Calculated properties

Compound; Symmetry; System; Theory; Result
Ca2V2O7; P-1; V 2p core level, reference: vanadium, in space group 229; r²SCAN; "core-level binding energy referenced to the VBM 514.38 eV; core-level shift 2.28 eV; initial-state contribution to the core-level shift 0.20 eV; screening contribution to the core-level shift 2.08 eV"
ordered Cd₀.₅Zn₀.₅Te; P4̄m2; Zn 2p XPS peak, reference: zinc, in space group 194; r²SCAN; "core-level binding energy referenced to the VBM 1021.59 eV; core-level shift -0.21 eV; initial-state contribution to the core-level shift -1.12 eV; screening contribution to the core-level shift 0.92 eV"
grossite CaAl₄O₇; -; Al 2p3/2 XPS peak; HSE; core-level binding energy referenced to the VBM 71.01 eV
spinel Ni₂GeO₄; -; Ge 3d XPS peak, reference: germanium, in space group 227; r²SCAN; "core-level binding energy referenced to the VBM 29.77 eV; core-level shift 0.41 eV; initial-state contribution to the core-level shift -0.39 eV; screening contribution to the core-level shift 0.81 eV"
BaTi₂O₅; Pnma; Ti 2p XPS peak, reference: titanium, in space group 194; r²SCAN; "core-level binding energy referenced to the VBM 454.92 eV; core-level shift 1.12 eV; initial-state contribution to the core-level shift -0.99 eV; screening contribution to the core-level shift 2.12 eV"
Ca₃SiO; Pnma; Si 2p XPS peak, reference: silicon, in space group 227; r²SCAN; "core-level binding energy referenced to the VBM 97.85 eV; core-level shift -0.94 eV; initial-state contribution to the core-level shift -0.72 eV; screening contribution to the core-level shift -0.21 eV"
BaFe₂S₃; Pm; Fe 2p XPS peak, reference: LaFePO, in space group 129; r²SCAN; "core-level binding energy referenced to the VBM 707.58 eV; core-level shift 0.78 eV; initial-state contribution to the core-level shift 0.24 eV; screening contribution to the core-level shift 0.54 eV"
La2SiO5; P21/c; La 3d5/2 core level; HSE; core-level binding energy referenced to the VBM 827.07 eV
monoclinic AlNbO4; C2/m; O 1s core level; HSE; core-level binding energy referenced to the VBM 526.62 eV
ordered In₀.₁₂₅Ga₀.₈₇₅N; Cm; N 1s XPS peak, reference: TiN, in space group 225; r²SCAN; "core-level binding energy referenced to the VBM 395.63 eV; core-level shift -1.54 eV; initial-state contribution to the core-level shift -2.30 eV; screening contribution to the core-level shift 0.76 eV"
SiB₃; Imma; Si 2p XPS peak, reference: silicon, in space group 227; r²SCAN; "core-level binding energy referenced to the VBM 98.30 eV; core-level shift -0.49 eV; initial-state contribution to the core-level shift -0.68 eV; screening contribution to the core-level shift 0.19 eV"
K2NiF4-type Ca2GeO4; I4/mmm; O 1s core level, reference: IrO2, in space group 136; r²SCAN; "core-level binding energy referenced to the VBM 528.42 eV; core-level shift -1.58 eV; initial-state contribution to the core-level shift -3.47 eV; screening contribution to the core-level shift 1.89 eV"
monoclinic Cu₂GeS₃; -; S 2p3/2 XPS peak; HSE; core-level binding energy referenced to the VBM 161.74 eV
BiCuOSe; P4/nmm; Cu 2p3/2 XPS peak; HSE; core-level binding energy referenced to the VBM 929.67 eV
Ca₂CrNbO₆; P2₁/c; Cr 2p3/2 XPS peak; HSE; core-level binding energy referenced to the VBM 573.44 eV
γ-MnO2; C2/m; O 1s core level; r2SCAN+U; core-level binding energy referenced to the VBM 528.47 eV
Bi₂Si₃O₉; P6₃/m; Bi 4f XPS peak, reference: bismuth, in space group 166; r²SCAN; "core-level binding energy referenced to the VBM 157.50 eV; core-level shift 0.50 eV; initial-state contribution to the core-level shift -1.30 eV; screening contribution to the core-level shift 1.81 eV"
forsterite (Mg₂SiO₄); -; Mg 2p3/2 XPS peak; HSE; core-level binding energy referenced to the VBM 46.99 eV
Sc₂Ti₂O₇; C2/m; Sc 2p3/2 XPS peak; HSE; core-level binding energy referenced to the VBM 397.84 eV
Mg₅ZnO₆; C2/m; Mg 2p3/2 XPS peak; HSE; core-level binding energy referenced to the VBM 47.06 eV
Bi₂O₂Te; I4/mmm; Te 3d XPS peak, reference: NiTe2, in space group 164; r²SCAN; "core-level binding energy referenced to the VBM 571.68 eV; core-level shift -0.94 eV; initial-state contribution to the core-level shift -1.52 eV; screening contribution to the core-level shift 0.58 eV"
BN; Fmm2; B 1s core level, reference: ZrB2, in space group 191; r²SCAN; "core-level binding energy referenced to the VBM 188.44 eV; core-level shift 0.54 eV; initial-state contribution to the core-level shift -1.65 eV; screening contribution to the core-level shift 2.19 eV"
β-PbO; Pbcm; O 1s core level; HSE; core-level binding energy referenced to the VBM 526.53 eV
rock-salt CrN; Fm-3m; N 1s core level; HSE; core-level binding energy referenced to the VBM 395.29 eV